Simulation summary

Within r²SCAN-L, CaCu5-type SrPt5 is found to have a conventional cell volume (6 atoms) of 114.8 Å³.
Within PET-OMAD-S (machine-learned potential), TaN in Pm-3m is found to have a unit cell volume of 74.44 Å³ and a number of formula units Z of 3.